compound & space group & system & expt. & method & result \\
\hline
Ca$_2$TiSnO$_6$ & P2$_1$/c & - & - & r²SCAN & density ρ 4.84 g cm⁻³; energy relative to competing phases 9 meV/atom; E$_{coh}$ 5.88 eV per atom \\
YAG (Y$_3$Al$_5$O$_{12}$) & - & - & bulk modulus 187 GPa (garnet, single crystal, from measured elastic constants, Brillouin scattering) & vdW-DF3-opt2 & bulk modulus 179 GPa \\
FeCo5In4 & P4/mmm & - & - & r²SCAN & magnetization M 0.57 μB/atom \\
Ba$_5$SnTe$_6$ & C2/m & Sb substitutional on Sn & - & HSE06 & transition level (+/-) above E$_v$ 1.64 eV; transition level (+/-) below E$_c$ 0.66 eV; double acceptor level (-/2-) above E$_v$ 2.02 eV; double acceptor level (-/2-) below E$_c$ 0.28 eV; triple acceptor level (2-/3-) above E$_v$ 2.03 eV; triple acceptor level (2-/3-) below E$_c$ 0.26 eV \\